The Mössbauer hyperfine parameters of 197Au in HfPdAuGa (F4̄3m, no. 216) was studied in r2SCAN, where its quadrupole splitting (Au) equals 0.00 mm/s.